Computed values

r²SCAN+rVV10 gives PtCa<sub>3</sub> [Cmcm] an E<sub>hull</sub> of 11 meV/atom, an E<sub>coh</sub> of 3.79 eV/atom, a density of states at the Fermi level of 0.45 per eV per atom, a bare Sommerfeld coefficient of 4.28 mJ/(mol K²), a mass density of 4.33 g/cm³ and a formation energy per atom including spin-orbit coupling of -0.577 eV/atom.
DFT (r2SCAN) predicts that MgSr<sub>2</sub>SbO<sub>6</sub> [Fm-3m] has an E<sub>hull</sub> of 38 meV/atom, an E<sub>coh</sub> of 4.97 eV/atom, a density of states at the Fermi level of 0.40 per eV per atom, a bare Sommerfeld coefficient of 9.3 mJ/(mol K²), a mass density of 5.43 g/cm³ and a formation energy per atom including spin-orbit coupling of -2.473 eV/atom.
DFT (r2SCAN) gives Ru<sub>2</sub>BaLiO<sub>8</sub> [C2/m] an E<sub>hull</sub> of 83 meV/atom, an E<sub>coh</sub> of 4.70 eV/atom, a density of states at the Fermi level of 0.32 per eV per atom, a bare Sommerfeld coefficient of 9.1 mJ/(mol K²) and a mass density of 4.22 g/cm³.
DFT (r2SCAN) gives CoSc<sub>3</sub> [Pnma] an E<sub>hull</sub> of 27 meV/atom, an E<sub>coh</sub> of 4.32 eV/atom, a density of states at the Fermi level of 1.07 per eV per atom, a bare Sommerfeld coefficient of 10.08 mJ/(mol K²) and a mass density of 3.95 g/cm³.
DFT (r2SCAN) predicts that InNi<sub>2</sub>Y<sub>4</sub>Ge<sub>4</sub> [C2/m] has an E<sub>hull</sub> of 0.0 meV/atom, an E<sub>coh</sub> of 4.83 eV/atom, a density of states at the Fermi level of 0.30 per eV per atom, a bare Sommerfeld coefficient of 7.8 mJ/(mol K²) and a mass density of 6.69 g/cm³.
DFT (r2SCAN) gives Cu<sub>2</sub>RuTi<sub>3</sub> [P4/mmm] an E<sub>hull</sub> of 56 meV/atom, an E<sub>coh</sub> of 5.01 eV/atom, a density of states at the Fermi level of 0.60 per eV per atom, a bare Sommerfeld coefficient of 8.52 mJ/(mol K²) and a mass density of 7.16 g/cm³.
DFT (r2SCAN) gives Ir<sub>2</sub>MnMg [P4/mmm] an E<sub>hull</sub> of 42 meV/atom, an E<sub>coh</sub> of 5.19 eV/atom, a density of states at the Fermi level of 0.42 per eV per atom, a bare Sommerfeld coefficient of 3.96 mJ/(mol K²), a mass density of 13.66 g/cm³ and a formation energy per atom including spin-orbit coupling of -0.378 eV/atom.
DFT (r2SCAN) predicts that BiIn<sub>7</sub>Cs<sub>2</sub> [P-4m2] has an E<sub>hull</sub> of 22 meV/atom, an E<sub>coh</sub> of 2.29 eV/atom, a density of states at the Fermi level of 0.40 per eV per atom, a bare Sommerfeld coefficient of 9.4 mJ/(mol K²), a mass density of 6.28 g/cm³ and a formation energy per atom including spin-orbit coupling of -0.251 eV/atom.